## KRaLaWO6 (No. 216)
r²SCAN results
energy above hull: 14 meV/atom
cohesive energy: 6.01 eV/atom
density: 7.07 g/cm³
formation energy with spin-orbit coupling: -2.875 eV/atom